Within r2SCAN, TbMn2Ge2 (I4/mmm) is found to have a number of 5d electrons per terbium atom in filled states of 2.2, a barycentre of the filled part of the Tb 5d band referenced to the Fermi energy of -2.80 eV, a number of 3d electrons per manganese atom in filled states of 5.6, a barycentre of the filled part of the Mn 3d band referenced to the Fermi energy of -3.11 eV, a number of 4s electrons per germanium atom in filled states of 1.4 and a barycentre of the filled part of the Ge 4s band referenced to the Fermi energy of -9.37 eV.
C20H20Cu5N6O14 (P-1, no. 2) was studied in r2SCAN+rVV10, where its number of 3d electrons per copper atom in filled states equals 9.2, its occupied Cu 3d band centre relative to the VBM equals -2.22 eV, its number of 2p electrons per carbon atom in filled states equals 2.6, its occupied C 2p band centre relative to the VBM equals -5.46 eV, its number of 2p electrons per oxygen atom in filled states equals 4.9 and its occupied O 2p band centre relative to the VBM equals -4.21 eV.
Within r2SCAN+rVV10, AsS2 (P-1, no. 2) is found to have a number of 4s electrons per arsenic atom in filled states of 1.8, an occupied As 4s band centre relative to the VBM of -10.07 eV, a number of 4p electrons per arsenic atom in filled states of 2.7, a number of 3p electrons per sulfur atom in filled states of 4.3 and an occupied S 3p band centre relative to the VBM of -3.00 eV.
Within r2SCAN, AlAg3F6 (C2/m, no. 12) is found to have a number of 4d electrons per silver atom in filled states of 9.9, an occupied Ag 4d band centre relative to the VBM of -0.94 eV, a number of 3p electrons per aluminum atom in filled states of 0.5, an occupied Al 3p band centre relative to the VBM of -5.04 eV, a number of 2p electrons per fluorine atom in filled states of 5.7 and an occupied F 2p band centre relative to the VBM of -3.92 eV.